Within r2SCAN shifted to the HSE06 gap, CsTl2AsO4 (space group Imm2) is found to have a n∞ of 1.95, an optical dielectric constant of 3.81, a refractive index at 589 nm of 2.01, an optical birefringence (λ → ∞) of 0.028, a birefringence at a wavelength of 589 nm of 0.035 and a constringence of 21.

Fr2SiF6 (space group Fm-3m, #225) was studied in r2SCAN shifted to the HSE06 gap, where its n∞ equals 1.45, its optical dielectric constant equals 2.11, its refractive index at 589 nm equals 1.46, its constringence equals 99, its direct optical absorption onset E_onset at 1 μm⁻¹ equals 9.21 eV and its computed onset–gap separation (E_onset − E_gap) equals 0.51 eV.

Sc2BrCl2 (space group C2/m) was studied in r2SCAN+rVV10 shifted to the HSE06 gap, where its n∞ equals 2.63, its optical dielectric constant equals 6.91, its refractive index at 589 nm equals 1.63, its optical birefringence (λ → ∞) equals 0.090, its birefringence at a wavelength of 589 nm equals 0.716 and its direct optical absorption onset E_onset at 1 μm⁻¹ equals 1.23 eV.

Within r2SCAN+U shifted to the HSE06 gap, BaCo3C4O12 (space group R3, #146) is found to have a n∞ of 1.75, an optical dielectric constant of 3.05, a refractive index at 589 nm of 1.77, an optical birefringence (λ → ∞) of 0.175, a birefringence at a wavelength of 589 nm of 0.186 and a constringence of 49.

Within r2SCAN shifted to the HSE06 gap, RhLi4O4 (space group P-1, #2) is found to have a n∞ of 2.26, an optical dielectric constant of 5.10, a refractive index at 589 nm of 2.28, an optical birefringence (λ → ∞) of 0.764, a birefringence at a wavelength of 589 nm of 0.761 and a direct optical absorption onset E_onset at 1 μm⁻¹ of 1.79 eV.

Within r2SCAN+rVV10 shifted to the HSE06 gap, ThK2I2Br4 (space group I4/mmm, #139) is found to have a n∞ of 1.85, an optical dielectric constant of 3.44, a refractive index at 589 nm of 1.91, an optical birefringence (λ → ∞) of 0.032, a birefringence at a wavelength of 589 nm of 0.041 and a constringence of 23.

Within r2SCAN+rVV10 shifted to the HSE06 gap, CdF2·H2O (space group Cmc21) is found to have a n∞ of 1.61, an optical dielectric constant of 2.60, a refractive index at 589 nm of 1.62, an optical birefringence (λ → ∞) of 0.027, a birefringence at a wavelength of 589 nm of 0.030 and a constringence of 67.

Within r2SCAN shifted to the HSE06 gap, ThCu2Rb2S4 (space group C2/m, #12) is found to have a n∞ of 2.31, an optical dielectric constant of 5.32, a refractive index at 589 nm of 2.47, an optical birefringence (λ → ∞) of 0.231, a birefringence at a wavelength of 589 nm of 0.324 and a direct optical absorption onset E_onset at 1 μm⁻¹ of 2.39 eV.

Cu2PuBr8 (space group C2/m) was studied in r2SCAN+rVV10 shifted to the HSE06 gap, where its n∞ equals 2.46, its optical dielectric constant equals 6.06, its optical birefringence (λ → ∞) equals 0.960, its birefringence at a wavelength of 589 nm equals 3.545 and its direct optical absorption onset E_onset at 1 μm⁻¹ equals 1.47 eV.

Within r2SCAN shifted to the HSE06 gap, MgLi4SeO6 (space group C2, #5) is found to have a n∞ of 1.77, an optical dielectric constant of 3.12, a refractive index at 589 nm of 1.79, an optical birefringence (λ → ∞) of 0.006, a birefringence at a wavelength of 589 nm of 0.007 and a constringence of 48.

Within r2SCAN shifted to the HSE06 gap, Zn3LuN3 (space group P6_3/mmc, #194) is found to have a n∞ of 2.56, an optical dielectric constant of 6.57, a refractive index at 589 nm of 2.72, an optical birefringence (λ → ∞) of 0.018, a birefringence at a wavelength of 589 nm of 0.009 and a direct optical absorption onset E_onset at 1 μm⁻¹ of 1.72 eV.

Within r2SCAN+rVV10 shifted to the HSE06 gap, C12H13CdCl2N5 (space group P-1, #2) is found to have a n∞ of 1.78, an optical dielectric constant of 3.15, a refractive index at 589 nm of 1.82, an optical birefringence (λ → ∞) of 0.230, a birefringence at a wavelength of 589 nm of 0.264 and a constringence of 25.

GaHgCl4 (space group P-1, #2) was studied in r2SCAN+rVV10 shifted to the HSE06 gap, where its n∞ equals 1.91, its optical dielectric constant equals 3.64, its refractive index at 589 nm equals 1.97, its optical birefringence (λ → ∞) equals 0.218, its birefringence at a wavelength of 589 nm equals 0.274 and its constringence equals 20.

Within r2SCAN+rVV10 shifted to the HSE06 gap, NpUBaS6 (space group P-31c, #163) is found to have a n∞ of 2.48, an optical dielectric constant of 6.14, a refractive index at 589 nm of 2.87, an optical birefringence (λ → ∞) of 0.261, a birefringence at a wavelength of 589 nm of 0.516 and a direct optical absorption onset E_onset at 1 μm⁻¹ of 2.27 eV.

CrGaO3 (space group C2/c, #15) was studied in r2SCAN+U shifted to the HSE06 gap, where its n∞ equals 1.97, its optical dielectric constant equals 3.90, its refractive index at 589 nm equals 2.01, its optical birefringence (λ → ∞) equals 0.074, its birefringence at a wavelength of 589 nm equals 0.079 and its constringence equals 37.

In2EuSe2S2 (space group Cccm, #66) was studied in r2SCAN+rVV10 shifted to the HSE06 gap, where its n∞ equals 2.49, its optical dielectric constant equals 6.20, its refractive index at 589 nm equals 2.69, its optical birefringence (λ → ∞) equals 0.294, its birefringence at a wavelength of 589 nm equals 0.294 and its direct optical absorption onset E_onset at 1 μm⁻¹ equals 1.80 eV.

PbBe2(PO4)2 (space group P21/c) was studied in r2SCAN shifted to the HSE06 gap, where its n∞ equals 1.72, its optical dielectric constant equals 2.96, its refractive index at 589 nm equals 1.74, its optical birefringence (λ → ∞) equals 0.016, its birefringence at a wavelength of 589 nm equals 0.016 and its constringence equals 52.

Ba3NF3 (space group P2_1/m, #11) was studied in r2SCAN shifted to the HSE06 gap, where its n∞ equals 1.91, its optical dielectric constant equals 3.64, its refractive index at 589 nm equals 2.03, its optical birefringence (λ → ∞) equals 0.034, its birefringence at a wavelength of 589 nm equals 0.050 and its direct optical absorption onset E_onset at 1 μm⁻¹ equals 2.64 eV.

NpCdCl6 (space group C2/m, #12) was studied in r2SCAN+rVV10 shifted to the HSE06 gap, where its n∞ equals 1.84, its optical dielectric constant equals 3.38, its refractive index at 589 nm equals 1.88, its optical birefringence (λ → ∞) equals 0.055, its birefringence at a wavelength of 589 nm equals 0.063 and its constringence equals 30.

Bi5O7F (space group C2/m) was studied in r2SCAN+rVV10 shifted to the HSE06 gap, where its n∞ equals 2.27, its optical dielectric constant equals 5.13, its refractive index at 589 nm equals 2.36, its optical birefringence (λ → ∞) equals 0.048, its birefringence at a wavelength of 589 nm equals 0.057 and its constringence equals 17.

Na2HAt (space group P4/nmm, #129) was studied in r2SCAN shifted to the HSE06 gap+SOC, where its n∞ equals 1.93, its optical dielectric constant equals 3.73, its refractive index at 589 nm equals 2.02, its optical birefringence (λ → ∞) equals 0.002, its birefringence at a wavelength of 589 nm equals 0.008 and its constringence equals 14.

Fe4La2SrBa5O15 (space group Cc, #9) was studied in r2SCAN+U shifted to the HSE06 gap, where its n∞ equals 2.00, its optical dielectric constant equals 4.00, its refractive index at 589 nm equals 2.05, its optical birefringence (λ → ∞) equals 0.028, its birefringence at a wavelength of 589 nm equals 0.033 and its constringence equals 27.

Within r2SCAN shifted to the HSE06 gap, cesium tetrafluorobromate (space group Immm, #71) is found to have a n∞ of 1.64, an optical dielectric constant of 2.71, a refractive index at 589 nm of 1.67, an optical birefringence (λ → ∞) of 0.319, a birefringence at a wavelength of 589 nm of 0.345 and a constringence of 37.

Ag2BaSiTe2S2 (space group Fmm2, #42) was studied in r2SCAN+rVV10 shifted to the HSE06 gap, where its n∞ equals 2.62, its optical dielectric constant equals 6.87, its refractive index at 589 nm equals 2.88, its optical birefringence (λ → ∞) equals 0.185, its birefringence at a wavelength of 589 nm equals 0.250 and its direct optical absorption onset E_onset at 1 μm⁻¹ equals 2.50 eV.

Within r2SCAN shifted to the HSE06 gap, VSc3Na4Se8 (space group R-3m, #166) is found to have a n∞ of 2.53, an optical dielectric constant of 6.40, a refractive index at 589 nm of 2.68, an optical birefringence (λ → ∞) of 0.268, a birefringence at a wavelength of 589 nm of 0.288 and a direct optical absorption onset E_onset at 1 μm⁻¹ of 1.53 eV.

ZrPaN3 (space group C2/m, #12) was studied in r2SCAN shifted to the HSE06 gap, where its n∞ equals 3.05, its optical dielectric constant equals 9.30, its refractive index at 589 nm equals 3.33, its optical birefringence (λ → ∞) equals 0.223, its birefringence at a wavelength of 589 nm equals 0.282 and its direct optical absorption onset E_onset at 1 μm⁻¹ equals 2.67 eV.

PbEuTe2 (space group P4/mmm) was studied in r2SCAN+rVV10 shifted to the HSE06 gap, where its n∞ equals 3.39, its optical dielectric constant equals 11.5, its refractive index at 589 nm equals 3.27, its optical birefringence (λ → ∞) equals 0.091, its birefringence at a wavelength of 589 nm equals 0.313 and its direct optical absorption onset E_onset at 1 μm⁻¹ equals 1.53 eV.

Within r2SCAN shifted to the HSE06 gap+SOC, HgBiCsCl6 (space group P312, #149) is found to have a n∞ of 1.84, an optical dielectric constant of 3.37, a refractive index at 589 nm of 1.90, an optical birefringence (λ → ∞) of 0.017, a birefringence at a wavelength of 589 nm of 0.023 and a constringence of 18.

C18H18CoN4O6 (space group P-1, #2) was studied in r2SCAN+rVV10 shifted to the HSE06 gap, where its n∞ equals 1.73, its optical dielectric constant equals 3.00, its refractive index at 589 nm equals 1.77, its optical birefringence (λ → ∞) equals 0.289, its birefringence at a wavelength of 589 nm equals 0.315 and its constringence equals 24.

Within r2SCAN+rVV10 shifted to the HSE06 gap, Ag2CaBaSb2 (space group P-3m1, #164) is found to have a n∞ of 3.55, an optical dielectric constant of 12.6, a refractive index at 589 nm of 4.60, an optical birefringence (λ → ∞) of 0.313, a birefringence at a wavelength of 589 nm of 0.318 and a direct optical absorption onset E_onset at 1 μm⁻¹ of 1.14 eV.

Ta2CrO5N (space group Pmn2_1, #31) was studied in r2SCAN+U shifted to the HSE06 gap, where its n∞ equals 2.36, its optical dielectric constant equals 5.58, its refractive index at 589 nm equals 2.46, its optical birefringence (λ → ∞) equals 0.251, its birefringence at a wavelength of 589 nm equals 0.290 and its constringence equals 19.

Within r2SCAN+rVV10 shifted to the HSE06 gap, HgBi2O4 (space group C2/m, #12) is found to have a n∞ of 2.39, an optical dielectric constant of 5.72, a refractive index at 589 nm of 2.51, an optical birefringence (λ → ∞) of 0.122, a birefringence at a wavelength of 589 nm of 0.161 and a constringence of 15.